First-principles data

| Formula | Symmetry | Functional | Result |
|---|---|---|---|
| Sc2Pt6B | R-3m | r²SCAN | unit cell volume (hexagonal axes) 411.2 Å³; number of atoms in the cell 27 |
| La2OSe2 | P21/c | r²SCAN | cell volume V (20 atoms) 496.0 Å³ |
| MnFe2IrO6 | Ibca | r2SCAN+U | unit-cell volume 856.0 Å³; number of formula units Z 8; volume per atom 10.70 Å³ |
| PtRh2Ni3Al6 | Pmm2 | AM05 | cell volume (12 atoms) 152.3 Å³ |
| Y3AlN4 | Pca21 | r²SCAN | cell volume V (Z = 4) 442.2 Å³ |
| spinel-type Fe2AlO4 | - | r²SCAN | unit cell volume 565.0 Å³; number of formula units Z 8 |
| HfTi7N4 | Imm2 | PET-OMAD-S (machine-learned potential) | unit cell volume (24 atoms) 298.3 Å³ |
| Rh2NiAl3 | P4/mmm | GGA-PBEsol | unit cell volume (Z = 1) 76.15 Å³ |
| Sc2TiB6 | R-3m | PET-OMAD-S (machine-learned potential) | unit cell volume (hexagonal axes) 251.3 Å³; number of formula units Z 3; volume per atom 9.306 Å³ |
| RbBaBiHfO6 | F-43m | r²SCAN | volume of the unit cell 587.2 Å³; number of atoms in the cell 40 |
| B1 cadmium(II) oxide | - | vdW-DF2 | unit cell volume 115.3 Å³; number of atoms in the cell 8 |
| CrPd4Au | Pmmm | r²SCAN | conventional cell volume (6 atoms) 91.64 Å³ |
| MgBe3GeB3P3O18 | P-6c2 | HSE | unit cell volume 594.5 Å³; number of atoms in the cell 58 |
| rubidium hexabromostannate | I4/m | GGA-PBEsol | volume of the conventional unit cell (18 atoms) 601.7 Å³; volume per atom 33.43 Å³ |
| SrCm2O4 | Cmcm | r²SCAN | unit cell volume (28 atoms) 452.2 Å³; volume per atom 16.15 Å³ |
| YHTeSe | Pm | r2SCAN+D3(BJ) | conventional cell volume 216.3 Å³; number of atoms in the cell 8 |